Calculated properties

We ran r²SCAN+rVV10 on LiSrBr3 (#63) and found that its low-frequency dielectric constant is 13.
We ran DFT (PBEsol) on GaInO3 (#161) and found that its low-frequency dielectric constant is 15.
We ran r2SCAN meta-GGA on LuTiNbO6 (R3) and found that its low-frequency dielectric constant is 19.
When Sc5Ga3O12 (#230) is calculated with r2SCAN meta-GGA, the low-frequency dielectric constant is 67.
When Be2PI (#156) is calculated with PBE+D3(BJ), the low-frequency dielectric constant is 9.
When rosiaite-type CaSb2O6 is calculated with DFT (PBE), the low-frequency dielectric constant is 10.
We ran r2SCAN meta-GGA on Li3PO4 (#31) (lattice fixed to that of Li3VO4) and found that its low-frequency dielectric constant is 6.
When GaAl2PAs2 (#156) is calculated with DFT (PBE) (remark: doubtful), the low-frequency dielectric constant is 12.
We ran r2SCAN meta-GGA on NaBr3 (#166) and found that its low-frequency dielectric constant is 9.
We ran HSE06 hybrid DFT on YAuO2 (#166) and found that its low-frequency dielectric constant is 11.
When GaYN2 (#115) is calculated with DFT (PBE), the low-frequency dielectric constant is 14.
We ran r²SCAN+rVV10 on Te4O9 (#148) and found that its low-frequency dielectric constant is 17.
We ran DFT (PBEsol) on 2H-SiC (#186) (wurtzite starting geometry) and found that its low-frequency dielectric constant is 11. In experiments on SiC (phase not stated), the static permittivity is 10.4 (microwave frequency).
We ran r²SCAN+rVV10 on Sr2(S2O7)(SO4) (P1) and found that its low-frequency dielectric constant is 6.
When KAuS (#63) is calculated with HSE06 hybrid DFT, the low-frequency dielectric constant is 13.
We ran r2SCAN meta-GGA on Na2Ga2S3 (#12) and found that its low-frequency dielectric constant is 10.